Crystal, Space group, System, Method, Calculated first bright exciton energy (based on the G0W0 gap) [eV]
trigonal K₃V₅O₁₄ (potassium pentavanadate), P31m, gap: G0W0, "the Bethe-Salpeter equation (on r2SCAN's bands, from G0W0's gap)", 2.88
trigonal Mg₂Zn₂Ta₂O₉, P3̄c1, gap: G0W0, "the Bethe-Salpeter equation (on r2SCAN's bands, from G0W0's gap)", 5.65
orthorhombic SnB₄O₇ (tin tetraborate), Pmn2₁, gap: G0W0, "the Bethe-Salpeter equation (on r2SCAN's bands, from G0W0's gap)", 6.15
monoclinic Ba₂WO₃F₄, Cc, gap: G0W0, "the Bethe-Salpeter equation (on r2SCAN's bands, from G0W0's gap)", 5.06
NaLiO2, P63/mmc, gap: G0W0, "the Bethe-Salpeter equation (on r2SCAN's bands, from G0W0's gap)", 3.60
trigonal Rb₂Ga₂As₂O₇, P3̄m1, gap: G0W0, "the Bethe-Salpeter equation (on r2SCAN's bands, from G0W0's gap)", 5.56
RbTi2(PO4)3, R-3c, -, "the Bethe-Salpeter equation (on r2SCAN's bands, from G0W0's gap)", 4.30
orthorhombic Be(OH)F, Pna2₁, gap: G0W0, "the Bethe-Salpeter equation (on r2SCAN's bands, from G0W0's gap)", 9.90